First-principles data

- RbBiV2O6 [I-42m, No. 121]: DFT-LDA (remark: doubtful: it includes the strain energy of another functional's geometry) heat of formation -2.16 eV per atom
- Ag2Al2SeS3 [C2, No. 5]: r²SCAN+rVV10 shear modulus of elasticity 17 GPa, E-modulus 48 GPa
- Ni4InSb [Cmcm, No. 63]: r²SCAN (remark: metallic, and in good metals electrons carry most of the heat) B/G ratio 2.23, longitudinal wave velocity 5.15 km s⁻¹, shear sound velocity 2.73 km s⁻¹, average sound velocity 3.05 km s⁻¹, T_Debye 377 K, minimum lattice thermal conductivity 1.0 W m⁻¹ K⁻¹
- La5Pb3P [P6_3/mcm, No. 193]: r²SCAN ρλ product along the least favorable axis 328 ×10⁻¹⁶ Ω m²
- monoclinic BaIrO3(100) slab [C2/m, No. 12], Ba termination above O: r²SCAN vertical relaxation of surface barium (negative towards the centre of the slab) -0.32 Å
- C11H7Cl2NS [P2_1, No. 4]: r²SCAN+rVV10 shifted to the HSE06 gap b-axis refractive index at 589 nm 1.77, n at 589 nm along the indicatrix axis 44° from the crystallographic c axis 1.92, n(589 nm) at 40° from the a axis 2.12
- diamond-cubic Ge [Fd-3m]: r²SCAN static dielectric constant ε0 17.5 [measured: static permittivity = 16 (cubic, 298 K)]
- Th2ScSi2 [P4/mbm, No. 127]: r²SCAN heat of formation -0.72 eV per atom